## BiSnBS4 in P21, electrons
HSE06+SOC results
S (900 K, doping 1e+18 cm⁻³): -771 uV/K
S (900 K, doping 1e+19 cm⁻³): -572 uV/K
S (900 K, doping 1e+20 cm⁻³): -374 uV/K
S (900 K, doping 1e+21 cm⁻³): -178 uV/K

## La3AgSiS7 in P63, electrons
r2SCAN+SOC results
S (900 K, doping 1e+18 cm⁻³): -655 uV/K
S (900 K, doping 1e+19 cm⁻³): -457 uV/K
S (900 K, doping 1e+20 cm⁻³): -258 uV/K
S (900 K, doping 1e+21 cm⁻³): -57 uV/K

## Cs2AgTaS4 in Fddd, CB electrons
HSE06+SOC results
S (900 K, doping 1e+18 cm⁻³): -747 uV/K
S (900 K, doping 1e+19 cm⁻³): -548 uV/K
S (900 K, doping 1e+20 cm⁻³): -350 uV/K
S (900 K, doping 1e+21 cm⁻³): -157 uV/K

## CuGaGeS4 in I-4, CB electrons
HSE06+SOC results
S (900 K, doping 1e+18 cm⁻³): -643 uV/K
S (900 K, doping 1e+19 cm⁻³): -446 uV/K
S (900 K, doping 1e+20 cm⁻³): -259 uV/K
S (900 K, doping 1e+21 cm⁻³): -118 uV/K

## Zr2Ni2GaBi in I-42d, p-type transport
r2SCAN+SOC results
remark: The undoped crystal's own electrons and holes change the coefficient by 10 μV/K or more up to 10¹⁹ per cm³ at 600 K and up to 10²⁰ at 900 K, and the second set's often at heavier doping and lower temperature too. Those values, of which some even have their sign reversed, hang on the gap, and on giving electrons and holes the same relaxation time. HSE06 gives these bands a gap of 0.60 eV
S (900 K, doping 1e+18 cm⁻³): -182 uV/K
S (900 K, doping 1e+19 cm⁻³): 13 uV/K
S (900 K, doping 1e+20 cm⁻³): 357 uV/K
S (900 K, doping 1e+21 cm⁻³): 190 uV/K

## rock-salt rubidium fluoride, CB electrons
HSE06+SOC results
S (900 K, doping 1e+18 cm⁻³): -541 uV/K
S (900 K, doping 1e+19 cm⁻³): -344 uV/K
S (900 K, doping 1e+20 cm⁻³): -161 uV/K

## MgHgO2 in C2/c, p-type transport
r2SCAN+SOC results
S (900 K, doping 1e+18 cm⁻³): 776 uV/K
S (900 K, doping 1e+19 cm⁻³): 578 uV/K
S (900 K, doping 1e+20 cm⁻³): 381 uV/K
S (900 K, doping 1e+21 cm⁻³): 193 uV/K

## LiGeNbO5 in Pnma, p-type transport
HSE06+SOC results
S (900 K, doping 1e+18 cm⁻³): 787 uV/K
S (900 K, doping 1e+19 cm⁻³): 589 uV/K
S (900 K, doping 1e+20 cm⁻³): 391 uV/K
S (900 K, doping 1e+21 cm⁻³): 193 uV/K

## CrB-type strontium monogermanide in Cmcm, p-type transport
r2SCAN+SOC results
remark: The undoped crystal's own electrons and holes change the coefficient by 10 μV/K or more up to 10²¹ per cm³ at 300 K, up to 10²¹ at 600 K and up to 10²¹ at 900 K, and the second set's often at heavier doping and lower temperature too. Those values, of which some even have their sign reversed, hang on the overlap, and on giving electrons and holes the same relaxation time. r2SCAN can close a real gap
S (900 K, doping 1e+18 cm⁻³): -16 uV/K
S (900 K, doping 1e+19 cm⁻³): -16 uV/K
S (900 K, doping 1e+20 cm⁻³): -16 uV/K
S (900 K, doping 1e+21 cm⁻³): -13 uV/K

## Zn2PdO4 in Imma, p-type transport
HSE06+SOC results
S (900 K, doping 1e+18 cm⁻³): 723 uV/K
S (900 K, doping 1e+19 cm⁻³): 526 uV/K
S (900 K, doping 1e+20 cm⁻³): 330 uV/K
S (900 K, doping 1e+21 cm⁻³): 154 uV/K

## Ba3In2O5Te in P4/mmm, CB electrons
r2SCAN+SOC results
remark: The undoped crystal's own electrons and holes change the coefficient by 10 μV/K or more up to 10¹⁹ per cm³ at 300 K, up to 10¹⁹ at 600 K and up to 10¹⁹ at 900 K, and the second set's often at heavier doping and lower temperature too. Those values hang on the gap, and on giving electrons and holes the same relaxation time. r2SCAN usually makes a gap too narrow. HSE06 gives these bands a gap of 0.42 eV
S (900 K, doping 1e+18 cm⁻³): -66 uV/K
S (900 K, doping 1e+19 cm⁻³): -79 uV/K
S (900 K, doping 1e+20 cm⁻³): -90 uV/K

## InGaN2 in I-42d, p-type transport
r2SCAN+SOC results
remark: The undoped crystal's own electrons and holes change the coefficient by 10 μV/K or more up to 10¹⁹ per cm³ at 900 K, and the second set's often at heavier doping and lower temperature too. Those values hang on the gap, and on giving electrons and holes the same relaxation time. r2SCAN usually makes a gap too narrow. HSE06 gives these bands a gap of 1.50 eV
S (900 K, doping 1e+18 cm⁻³): 227 uV/K
S (900 K, doping 1e+19 cm⁻³): 562 uV/K
S (900 K, doping 1e+20 cm⁻³): 376 uV/K
S (900 K, doping 1e+21 cm⁻³): 189 uV/K

## Er(OH)2Cl in P2_1/m, p-type transport
HSE06 hybrid DFT results
S (900 K, doping 1e+18 cm⁻³): 758 uV/K
S (900 K, doping 1e+19 cm⁻³): 560 uV/K
S (900 K, doping 1e+20 cm⁻³): 363 uV/K
S (900 K, doping 1e+21 cm⁻³): 183 uV/K

## BaSr3O4 in Cmmm, p-type transport
r2SCAN+SOC results
S (900 K, doping 1e+18 cm⁻³): 864 uV/K
S (900 K, doping 1e+19 cm⁻³): 666 uV/K
S (900 K, doping 1e+20 cm⁻³): 468 uV/K
S (900 K, doping 1e+21 cm⁻³): 276 uV/K

## yttrium oxyorthosilicate in Pnma, CB electrons
r2SCAN+SOC results
S (900 K, doping 1e+18 cm⁻³): -767 uV/K
S (900 K, doping 1e+19 cm⁻³): -569 uV/K
S (900 K, doping 1e+20 cm⁻³): -374 uV/K
S (900 K, doping 1e+21 cm⁻³): -191 uV/K

## Sr3GeN3 in R-3, CB electrons
r2SCAN+SOC results
remark: The undoped crystal's own electrons and holes change the coefficient by 10 μV/K or more up to 10¹⁹ per cm³ at 600 K and up to 10²⁰ at 900 K, and the second set's often at heavier doping and lower temperature too. Those values hang on the gap, and on giving electrons and holes the same relaxation time. r2SCAN usually makes a gap too narrow. HSE06 gives these bands a gap of 0.79 eV
S (900 K, doping 1e+18 cm⁻³): -54 uV/K
S (900 K, doping 1e+19 cm⁻³): -129 uV/K
S (900 K, doping 1e+20 cm⁻³): -224 uV/K
S (900 K, doping 1e+21 cm⁻³): -79 uV/K